Calculated properties

formula, symmetry, case, method, remark, result
Cu₂CaO₃, Cmmm, -, r2SCAN shifted to the HSE06 gap, -, computed optical absorption onset relative to Eg 0.57 eV; energy at which direct absorption first reaches 10 per micrometre 3.57 eV; absorption coefficient at 589 nm from direct transitions 0.00 per μm; ideal solar cell efficiency for a 0.5 μm thick absorber with direct absorption only 0.8 %
Yb(H2PO2)3, C2/m, -, r2SCAN+rVV10, -, monolayer electron affinity 5.24 eV; single-layer total magnetization 1 μB per formula unit; out-of-plane distance between a layer's outermost nuclei 6.67 Å; interlayer distance in the bulk crystal 5.78 Å; shortest interatomic distance between layers 2.45 Å
chalcopyrite CuBS₂, -, -, derived from DFT (r2SCAN), -, r2SCAN mean-field band gap underlying one-shot GW 1.95 eV
Ga₅Sc₃O₁₂, Ia3̄d, Sc vacancy (V_Sc), r2SCAN with HSE06 band edges, -, number of unpaired electrons in the +3 charge state 0.00; number of unpaired electrons in the +1 charge state 0.00; number of unpaired electrons in the -1 charge state 0.00; number of unpaired electrons in the -2 charge state 1; number of unpaired electrons in the -3 charge state 0.00
C₆H₇Cl₂N, P1̄, -, r2SCAN+rVV10, -, avg. Bader vol. (C) 9.8 Å³; avg. Bader vol. (H) 4.9 Å³; avg. Bader vol. (N) 12.8 Å³; avg. Bader vol. (Cl) 30.6 Å³
AlGa₅Sb₅As, P3m1, -, HSE06 hybrid DFT, -, "computed direct gap Eg,dir 0.531 eV; hole effective mass mh* harmonically averaged over directions 0.129 m₀"
calciotantite (Ta₄CaO₁₁), -, -, r2SCAN meta-GGA, -, magnetization M 0.00 μB per atom
Al₂CuCo₃, P4mm, -, DFT (PBEsol), -, elastic stiffness c13 162.4 GPa; elastic stiffness c33 219.7 GPa; elastic stiffness c44 148.6 GPa; maximum local spin moment 1.393 μ_B; polycrystalline Poisson's ratio ν (Hill average) 0.294; polycrystalline longitudinal sound velocity 6.481 km s⁻¹
ScY₃, P6₃/mmc, -, r2SCAN meta-GGA, -, yttrium electric field gradient (Vzz) -0.77 ×10²¹ V/m²; (Vxx − Vyy)/Vzz at the Y site 0.80; scandium electric field gradient (Vzz) 0.07 ×10²¹ V/m²; (Vxx − Vyy)/Vzz at the Sc site 0.00; abs(CQ) for Sc 0.373 MHz; highest nuclear quadrupole resonance frequency of scandium 0.080 MHz
TlHg2MoF6, Immm, -, r2SCAN+U, -, energy above hull (E_hull) 101 meV/atom; mass density 6.32 g/cm³; formation energy per atom including spin-orbit coupling -1.941 eV atom⁻¹
Al₂Si₂O₇, C2/c, temperature: 300, "Boltzmann equation in PET-MAD, on a structure that the potential relaxed and DFT didn't", -, "average lattice thermal conductivity at 300 K from the Boltzmann transport equation with a machine-learned potential 17.17 W/mK; κph at 300 K along the most thermally conductive direction, from the BTE using a machine learning potential (MLP) 17.83 W/mK; κL along the lowest-κ direction at 300 K (MLIP, BTE) 16.19 W/mK; κL,max/κL,min at 300 K (MLIP, BTE) 1.10; isotopically pure mean κL at 300 K (MLIP, BTE) 17.21 W/mK; avg. phonon linewidth/frequency (300 K, BTE, ML potential) 0.81 %"
Pt₉CrNb₂, P4/mmm, -, r2SCAN meta-GGA, -, N(EF) with SOC 0.29 per eV per atom; SOC-corrected cohesive energy 5.77 eV atom⁻¹
1T-SiTe₂, -, at 300 K, r2SCAN+rVV10, -, median speed of heat-carrying phonons along the lowest-κ direction 1.4 km s⁻¹; median heat-carrier lifetime in the least thermally conductive direction 87 ps
Au₃BiO₆, C2/m, -, r2SCAN meta-GGA, -, conduction-band effective mass 0.90 m₀
InTlNa₂I₄, P2/m, -, GAM, -, average high-frequency dielectric constant 4.433; long-wavelength refractive index n∞ averaged over polarisation directions 2.106
Ir₂MnTa, Pmmm, "+1.5% biaxial strain in the (001) plane, other dimensions held", DFT (PBEsol), not the ground state, "near-Fermi-level density of states (DOS, window half-width ≈ 0.4 eV) 0.832 states/eV per atom; maximum local spin moment 2.162 μ_B; energy relative to the unstrained structure 12.99 meV/atom; direction-averaged in-plane stress σip (positive for tension) 9.501 GPa"
TeSO₅, P1̄, -, r2SCAN+rVV10, -, bulk modulus divided by modulus of rigidity 1.79; longitudinal acoustic velocity 4.34 km s⁻¹; vt 2.46 km s⁻¹; average sound speed v_avg 2.73 km s⁻¹; θ_Debye 343 K; minimal lattice thermal conductivity (k_min) 0.91 W/mK
Sn₄S₂Se₅Te, P3m1, -, rVV10, -, lowest zone-center optical phonon frequency (negative if imaginary) 15.44 1/cm
CrFr₄Po₄, I4̄2m, -, r2SCAN+rVV10, -, average Bader charge of Fr 0.74 e; average Bader charge of Cr 0.86 e; average Bader charge of Po -0.96 e
InGeS3, C2/m, -, HSE06 with spin–orbit coupling, -, "undoped Seebeck coefficient along the best-conducting direction at 900 K -649 μV/K; Seebeck coefficient α without doping (second most conductive axis, T = 900 K) -297 μV/K; intrinsic thermopower along the third most conductive direction at 900 K -215 μV/K"
AgCaSeCl, R3̄m, -, HSE06+D3, -, V/N 24.7 A^3/atom
TiZr₃Te₈, C2/m, -, optB88-vdW, -, "near-Fermi-level density of states (DOS, window half-width ≈ 0.4 eV) 0.370 states/eV per atom"
delafossite PdCoO2, R-3m, -0.8% biaxial strain in the (10-10) plane, HSEsol+SOC, -, "near-Fermi-level density of states (DOS, window half-width ≈ 0.2 eV) 0.072 states/eV per atom; energy relative to the unstrained structure 2.388 meV/atom; direction-averaged in-plane stress σip (positive for tension) -4.932 GPa"
CuAg₂Co₂(001), C2/m, 5.5 Å film, EAM (force field), -, surface formation energy 1.25 J/m²
a-Ga₂₄Ge₃₄Se₄₂, -, -, r2SCAN+rVV10, a learned potential made the glass; its conductivities tend to be high, "Cahill–Pohl κ_min at 300 K 0.47 W/mK; κ_min (Cahill-Pohl, high-T limit) 0.49 W/mK; longitudinal sound speed cL 3.50 km s⁻¹; transverse sound speed cT 1.99 km s⁻¹"
Ba3Cu2Al9, Immm, -, r2SCAN meta-GGA, -, number of electrons in occupied 5p states per Ba atom 5.9; EF-referenced center of mass of the occupied Ba 5p partial DOS -13.79 eV; number of electrons in occupied 3d states per Cu atom 9.7; EF-referenced center of mass of the occupied Cu 3d partial DOS -3.74 eV; number of electrons in occupied 3p states per Al atom 2.5; EF-referenced center of mass of the occupied Al 3p partial DOS -2.99 eV
CoPt3, Pm-3m, +0.75% uniaxial strain along [110], PBEsol+DMFT, -, largest screened d-shell local moment in the paramagnetic phase 1.748 μ_B; maximum equal-time d-shell moment 1.971 μ_B
NpPaK₂Se₄, P2/m, -, r2SCAN+rVV10, -, magnetization M 0.75 μB per atom
bixbyite In₂O₃, -, vacancy-F pair (V_In–Fᵢ), HSE06 hybrid DFT, v_In–F_i(0) can rearrange into a lower defect; the host may rearrange around v_In–F_i(0); v_In–F_i can rearrange into a lower defect; F_i can rearrange into a lower defect, "pair binding energy ((V_In–Fᵢ)⁰ from V_In⁰ + Fᵢ⁰, energy released on pairing) 1.15 eV"
IrNaCs₂F₆, Fm3̄m, -, r2SCAN with spin–orbit coupling, -, electronic band gap at the r2SCAN+SOC level 2.53 eV
ZnMnLa₂As₂O₂, P4̄m2, -, r2SCAN meta-GGA, -, splitting between the top valence band and the next same-spin band 0.00 eV
Ac2MgMnS5, Cmc21, -, r2SCAN meta-GGA, -, conduction-band effective mass 0.53 m₀